Pb2VO9As2 in P21/c by r2SCAN+U -> Curie Weiss temperature 5.5 K
Sr2FeSnO6 in P4/mmm by DFT (r2SCAN) -> Curie Weiss temperature 647 K
FeCd2Na3O6 in C2/m by r2SCAN+U -> Curie Weiss temperature -3.1 K
Heusler compound CrRu2Si by DFT (r2SCAN) -> Curie Weiss temperature -437 K
RbCu2ThCl8 in P-1 by r2SCAN+U+rVV10 -> Curie Weiss temperature 259 K
CrZnFrF6 in Imma by r2SCAN+U -> Curie Weiss temperature -2.3 K
NiCO3 in Pna21 by r2SCAN+U -> Curie Weiss temperature -29 K
OsSe2Cl12 in Fdd2 by r2SCAN+rVV10 -> Curie Weiss temperature -6.4 K
Ag2(PF6)F2 in P-3m1 by DFT (r2SCAN) -> Curie Weiss temperature 150 K
C5H4CoNO3P in P21/c by r2SCAN+rVV10 -> Curie Weiss temperature -4.8 K
Mn3Rb2O4 in C2/c by DFT (r2SCAN) -> Curie Weiss temperature -961 K
CrAl3S6 in R3 by DFT (r2SCAN) -> Curie Weiss temperature -55 K